Calculated properties

crystal & space group & method & result \\
\hline
YTaO4 & P21/c & DFT-PBEsol & unit-cell volume 155.7 Å³; number of atoms in the cell 12; volume per atom 12.97 Å³ \\
Ba3MoO6 & C2/m, #12 & DFT-PBEsol & unit-cell volume (20 atoms) 329.2 Å³ \\
NaAgTeI6 & R3, #146 & r2SCAN+rVV10 & cell volume (hexagonal axes) 996.7 Å³; number of formula units Z 3 \\
gamma′-Ni3Al & - & PET-OMat-S (machine-learned potential) & unit-cell volume (Z = 1) 44.92 Å³ \\
Na4SiGeO6 & Cm, #8 & PBEsol+D3(BJ)-ATM & unit cell volume 312.2 Å³; number of formula units Z 2 \\
Zn3V2O8 & P21/c, #14 & r2SCAN+U & cell volume 347.1 Å³; number of formula units Z 2 \\
A-site-ordered perovskite NdCu3Fe4O12 & - & r2SCAN+U & unit cell volume 406.0 Å³; number of formula units Z 2 \\
TlRuO4 & P1, #1 & DFT-r2SCAN & conventional cell volume (Z = 7) 538.9 Å³ \\
Sn2CGe & P-4m2 & DFT-r2SCAN & conventional cell volume (Z = 1) 87.49 Å³ \\
Na3Sb2Br9 & C2, #5 & DFT-r2SCAN & volume of the unit cell (Z = 2) 958.4 Å³ \\
HfS2 & Fm-3m & PET-OMat-S (machine-learned potential) & unit cell volume (12 atoms) 241.9 Å³ \\
SnSeTe & P3m1 & optB88-vdW & unit cell volume (3 atoms) 88.61 Å³; volume per atom 29.54 Å³ \\
PtBiSe & P213, #198 & PET-OMAD-S (machine-learned potential) & unit cell volume 267.3 Å³; number of atoms in the cell 12 \\
Cu4Te2SCl & I-42m, #121 & DFT-r2SCAN & unit cell volume 342.2 Å³; number of formula units Z 2; volume per atom 21.39 Å³ \\
Ti3Mo2SiC4 & P63/mmc & DFT-r2SCAN & unit-cell volume 221.6 Å³; number of formula units Z 2 \\
MoCoSi & F-43m & PET-OMat-S (machine-learned potential) & volume of the unit cell (12 atoms) 170.6 Å³; volume per atom 14.22 Å³ \\
KLaZr2O6 & Pmm2, #25 & DFT-PBE & conventional cell volume 145.1 Å³; number of atoms in the cell 10 \\
Mg2Pt & C2/c & PET-OMAD-S (machine-learned potential) & unit cell volume (12 atoms) 199.4 Å³ \\
Cs2Na2SnSi11As10P2 & P1 & DFT-r2SCAN & cell volume V 782.6 Å³; number of atoms in the cell 28 \\
ScInPbBr6 & P312, #149 & SevenNet-l3i5 (machine-learned potential) & volume of the unit cell (Z = 1) 345.2 Å³ \\
LuHfRu2 & Fm-3m & DFT-r2SCAN & unit cell volume (16 atoms) 278.1 Å³; volume per atom 17.38 Å³ \\
YBi2SbS6 & Cm & PBE+D3(BJ) & unit cell volume 497.9 Å³; number of formula units Z 2 \\
Ag3InAl2Se6 & I-4, #82 & r2SCAN+D3(BJ) & cell volume V (Z = 4) 1214 Å³ \\
CN6O & Pnma, #62 & rev-vdW-DF2 & unit cell volume 423.8 Å³; number of formula units Z 4 \\
Zr2Ru3In & P4/mmm & PET-MAD-S 1.6 (machine-learned potential) & unit cell volume 102.4 Å³; number of formula units Z 1 \\
Cd2Bi2O7 & Fd-3m, #227 & DFT-PBE & unit-cell volume (Z = 8) 1275 Å³ \\
LaIn & Cmcm & MACE-MPA-0 (machine-learned potential) & volume of the conventional unit cell 266.1 Å³; number of atoms in the cell 8 \\
K3PdO2 & Pnma, #62 & DFT-r2SCAN & unit-cell volume 530.6 Å³; number of atoms in the cell 24; volume per atom 22.11 Å³ \\
In5N3As2 & R-3m & DFT-r2SCAN & unit cell volume (hexagonal axes) 494.5 Å³; number of atoms in the cell 30 \\
Ag5Cd2O6 & P-31m, #162 & DFT-r2SCAN & unit cell volume 188.6 Å³; number of formula units Z 1; volume per atom 14.51 Å³ \\
NiSe4 & P21, #4 & r2SCAN+rVV10 & cell volume (70 atoms) 1606 Å³ \\
α-ZrSi & Pnma & DFT-PBEsol & cell volume 138.5 Å³; number of formula units Z 4 \\